DFT results

Formula  Space group  Case  Functional  Remark  E$_{f}$ [eV atom⁻¹]  expt.
CuPd$_{2}$F$_{6}$  No. 60  -  r2SCAN  -  -1.5  -
GaSbCl6  P21/c  -  r2SCAN+rVV10  -  -1.2  -
SrAlSi2  P-3m1  -  r2SCAN  -  -0.4  -
ZrTaSiSn  No. 156  -  PBEsol  -  -0.4  -
PtAu$_{4}$  No. 87  -  r2SCAN  -  0.0  -
TaWRh$_{4}$Ni$_{2}$  No. 5  -  GAM  doubtful: it includes the strain energy of another functional's geometry  -0.3  -
orthorhombic As$_{2}$O$_{5}$  -  -  PBE0  -  -1.1  formation enthalpy = -1.3542 eV/atom (298 K)
TiTa$_{4}$Fe$_{5}$  No. 123  -  r2SCAN  -  -0.1  -
V5RuGe2  P-4m2  -  HSE06  -  -0.6  -
Pt$_{9}$Cu$_{3}$B$_{5}$  No. 189  -  r2SCAN  -  -0.2  -
Sr$_{0.257}$Pb$_{0.743}$Te  No. 225  disordered solid solution  r2SCAN+rVV10  -  -0.9  -
Cs$_{3}$KAu$_{2}$O  No. 71  -  r2SCAN  -  -0.7  -
LiAgGe$_{2}$  No. 187  -  WC  -  0.6  -
CaSbS$_{2}$F  No. 129  -  vdW-DF3-opt2  -  -1.8  -
MnCoFe$_{2}$  No. 123  periodic 4/4 multilayer  r2SCAN  doubtful: it includes the strain energy of another functional's geometry  0.0  -
Pb$_{2}$CuO$_{2}$Cl$_{2}$  No. 139  -  r2SCAN+U+rVV10  -  -1.2  -
Ca$_{13}$Sc$_{6}$F$_{43}$  No. 146  -  r2SCAN  -  -4.2  -
BaSrPb  No. 62  -  r2SCAN  -  -0.8  -
FeCoAlSi  F-43m  -  r2SCAN  -  -0.4  -
Pb$_{3}$ZnS$_{2}$Te$_{2}$  No. 160  -  PBEsol  -  -0.3  -
ZrSiS$_{4}$  No. 141  -  SevenNet-0 (machine-learned potential)  -  -0.9  -
CeCd$_{2}$I$_{8}$  No. 12  -  r2SCAN+rVV10  -  -0.9  -
Ca$_{5}$Ge$_{2}$Te$_{2}$  No. 64  -  r2SCAN+rVV10  -  -1.3  -
C24H18Cl2N2PdS2  P-1  -  r2SCAN+rVV10  -  0.0  -